lutetium oxide (Lu2O3) (R-3c) | HSE | magnetic moment: 0.00 μB/formula unit
Nb2InBaN5 (Pnma) | r²SCAN | magnetic moment: 0.00 μB/formula unit
CrVBaO4 (Pmmn) | r²SCAN | magnetic moment: 0.00 μB/formula unit
V3LaO9 (C2221) | r²SCAN | magnetic moment: 0.00 μB/formula unit
GaTl2Cl9 (C2221) | r²SCAN | magnetic moment: 0.00 μB/formula unit
Co4Ti3Mg (R-3m) | rVV10+SOC | magnetic moment: 2.09 μB/formula unit
CuCe2S4 (I4/mmm) | GGA-PBEsol (remark: another spin order may be lower) | magnetic moment: 1.56 μB/formula unit
Be2ThSe4 (Cccm) | r²SCAN | magnetic moment: 0.00 μB/formula unit
ZrHo2CaN4 (I4/mmm) | r²SCAN (remark: 4f moments left out) | magnetic moment: 0.00 μB/formula unit
gupeiite (triiron silicide) | MS2 | magnetic moment: 4.02 μB/formula unit
FeCu5Pt2 (I4/mmm) | r²SCAN (remark: not the ground state) | magnetic moment: 3.77 μB/formula unit
TlLi2CsCl4 (I422) | r²SCAN | magnetic moment: 0.00 μB/formula unit
BaCo3N2 (P-3m1) | r²SCAN (remark: the magnetic order is undecided) | magnetic moment: 0.00 μB/formula unit
Sn5Sr (P6/mmm) | r²SCAN | magnetic moment: 0.00 μB/formula unit
RaH2 (P4/nmm) | r²SCAN | magnetic moment: 0.00 μB/formula unit
NiSbO3F (Cc) | r2SCAN+U | magnetic moment: 0.00 μB/formula unit